1. tetragonal InGa$_3$P$_4$ (#115): DFT-LDA ΔE$_f$ -0.3 eV atom⁻¹